PBEsol predicts that SrFBr (space group P63/mmc) has a cell volume V (6 atoms) of 133.3 Å³.
PBE predicts that CsNiCrCl6 (space group F-43m) has a cell volume V (36 atoms) of 916.9 Å³ and a volume per atom of 25.47 Å³.
PET-MAD-S 1.6 (machine-learned potential) gives BeZrSi (space group P6<sub>3</sub>/mmc) a cell volume V (Z = 2) of 87.11 Å³ and a volume per atom of 14.52 Å³.
HSE06 gives BeHfO3 (space group R-3c) a cell volume V (hexagonal axes, Z = 6) of 313.8 Å³.
SevenNet-l3i5 (machine-learned potential) predicts that Ag<sub>2</sub>ScYSr<sub>2</sub>Se<sub>6</sub> (space group Cm) has a cell volume V of 619.9 Å³, a number of atoms in the cell of 24 and a volume per atom of 25.83 Å³.
rVV10 predicts that Sn<sub>2</sub>S<sub>2</sub>SeTe (space group P3m1) has a cell volume V of 160.5 Å³ and a number of formula units Z of 1.
SevenNet-0 (machine-learned potential) predicts that tetragonal RuSrO<sub>3</sub> (space group I4/mcm) has a cell volume V (20 atoms) of 250.9 Å³.
MACE-MPA-0 (machine-learned potential) gives AgVS3 (space group R3c) a cell volume V (hexagonal axes) of 561.7 Å³ and a number of atoms in the cell of 30.